Computed values

r2SCAN+rVV10 predicts that tetragonal TlCl2 (I41/a) has a phonon entropy at 50 K of 37.2 J/(mol K), a phonon entropy at 100 K of 71.7 J/(mol K), a phonon entropy at 200 K of 116.1 J/(mol K), a phonon entropy at 298 K of 144.3 J/(mol K), a phonon entropy at 600 K of 195.6 J/(mol K) and a phonon entropy at 1000 K of 233.7 J/(mol K). DFT (r2SCAN) predicts that tetragonal Au2AgGa (P4/mmm) has an E above hull of 86 meV/atom, an E_coh per atom of 3.20 eV/atom, a D(EF) of 0.26 per eV per atom, a γ_band of 2.44 mJ/(mol K²), a D_calc of 13.88 g/cm³ and a formation energy with SOC of -0.061 eV/atom. DFT (r2SCAN) predicts that pyrochlore Y2Rh2O7 has an E above hull of 0.0 meV/atom, an E_coh per atom of 5.87 eV/atom, a D(EF) of 0.26 per eV per atom, a γ_band of 6.6 mJ/(mol K²) and a D_calc of 6.36 g/cm³. DFT (r2SCAN) gives YMgFe (Cmcm) an E above hull of 114 meV/atom, an E_coh per atom of 3.46 eV/atom, a D(EF) of 0.61 per eV per atom, a γ_band of 4.29 mJ/(mol K²) and a D_calc of 4.17 g/cm³. DFT (r2SCAN) gives monoclinic LaPd9Au3 (C2/m) an E above hull of 52 meV/atom, an E_coh per atom of 4.21 eV/atom, a D(EF) of 0.83 per eV per atom, a γ_band of 25.5 mJ/(mol K²), a D_calc of 12.44 g/cm³ and a formation energy with SOC of -0.289 eV/atom. PET-OMAD-S (machine-learned potential) predicts that rocksalt NaBr has an isotropically averaged linear thermal expansion coefficient (TEC) at 300 K of 40.63 ppm/K, a Grüneisen constant γ at 300 K of 1.656, a Cp at 300 K of 51.54 J/(mol K) and an entropy at 298.15 K of 86.72 J/(mol K). As measured, it has a linear thermal expansion coefficient of 41.8 10⁻⁶/K (cubic, single crystal), a Grüneisen parameter of 1.56, a heat capacity of 51.4 J/(mol K) (298 K) and a standard entropy of 86.8 J/(mol K) (298 K). PBEsol+DMFT predicts that Mn2AlB2 MAB phase (Cmmm) (+2.4% biaxial strain in (001), no Poisson relaxation) has an electronic specific-heat coefficient γ of 21.115 mJ/(mol K²). DFT (r2SCAN) predicts that orthorhombic Zr3Au2Zn9 (Immm) has an E above hull of 25 meV/atom, an E_coh per atom of 2.98 eV/atom, a D(EF) of 0.41 per eV per atom, a γ_band of 13.6 mJ/(mol K²), a D_calc of 9.14 g/cm³ and a formation energy with SOC of -0.338 eV/atom.